First-principles data

AgSn₂InTe₄ (space group No. 10), (100) plane strained biaxially by -1.5% by GGA-PBEsol → density of states N(E) averaged over approximately EF ± 0.2 eV 0.390 states/eV per atom, strain energy per atom 2.742 meV per atom, ⟨σ∥⟩ (tension positive) -0.948 GPa
MnAu₂Ga (space group No. 225), fixed MnRh₂Ga cell by rSCAN → density of states N(E) averaged over approximately EF ± 0.2 eV 0.306 states/eV per atom, average electron speed at the Fermi level 9.644 10⁵ m/s, degree of spin polarisation around EF -17.49 %, largest local magnetic moment (spin contribution) 3.690 μB
ScPd₄Au₃ (space group No. 139), (100)-oriented surface, d_slab = 8.2 Å by HSE06 → density of states N(E) averaged over approximately EF ± 0.2 eV 0.148 states/eV per atom
RhCu2In (space group I-4m2), on the lattice of RhZn2In by HSE06 → density of states N(E) averaged over approximately EF ± 0.2 eV 0.327 states/eV per atom, average electron speed at the Fermi level 8.257 10⁵ m/s
Ti₃C (space group No. 167), fixed Ti₃O cell by r²SCAN → density of states N(E) averaged over approximately EF ± 0.2 eV 0.684 states/eV per atom
Cu₃O (space group No. 162) by r²SCAN+SOC → density of states N(E) averaged over approximately EF ± 0.2 eV 0.210 states/eV per atom
Ga₂AlPSb₂ (space group No. 156) by GGA-PBEsol → density of states N(E) averaged over approximately EF ± 0.2 eV 0.047 states/eV per atom, Hill-averaged shear modulus GH 32.60 GPa, Hill-averaged Young's modulus 82.50 GPa, elastic stiffness coefficient c11 103.8 GPa, elastic stiffness coefficient c12 36.28 GPa, elastic stiffness coefficient c13 31.27 GPa
SnGe3C2 (space group P3m1) by r²SCAN → density of states N(E) averaged over approximately EF ± 0.2 eV 0.117 states/eV per atom
ZnGe₃C₂ (space group No. 156) by r²SCAN (remark: doubtful) → density of states N(E) averaged over approximately EF ± 0.2 eV 0.339 states/eV per atom
La₂HfO₂ (space group No. 139) by r²SCAN+SOC → density of states N(E) averaged over approximately EF ± 0.2 eV 1.323 states/eV per atom
Ti₃MoCN₃ (space group No. 160) by HSE06 → density of states N(E) averaged over approximately EF ± 0.2 eV 0.294 states/eV per atom
PdGe₃P₄ (space group No. 121) by r²SCAN → density of states N(E) averaged over approximately EF ± 0.2 eV 0.032 states/eV per atom
NiAs-type scandium monotelluride (space group No. 194), uniaxially strained by -1.5% along [112̄0] by LDA → density of states N(E) averaged over approximately EF ± 0.2 eV 0.781 states/eV per atom, average electron speed at the Fermi level 3.228 10⁵ m/s, strain energy per atom 1.397 meV per atom, uniaxial tensile stress (negative in compression) -1.180 GPa
IrRh₇ (space group No. 225) by MS0 → density of states N(E) averaged over approximately EF ± 0.2 eV 1.151 states/eV per atom
La₃SnO (space group No. 221) by LDA → density of states N(E) averaged over approximately EF ± 0.2 eV 0.891 states/eV per atom, Hill-averaged shear modulus GH 35.77 GPa, Hill-averaged Young's modulus 93.54 GPa, elastic stiffness coefficient c11 136.7 GPa, elastic stiffness coefficient c12 53.15 GPa, elastic stiffness coefficient c44 32.26 GPa
TiCoPtZn (space group F-43m) by r²SCAN (remark: not the ground state) → density of states N(E) averaged over approximately EF ± 0.2 eV 0.334 states/eV per atom, average electron speed at the Fermi level 4.525 10⁵ m/s, degree of spin polarisation around EF 75.16 %, Hill-averaged shear modulus GH 71.82 GPa, Hill-averaged Young's modulus 190.2 GPa, elastic stiffness coefficient c11 229.9 GPa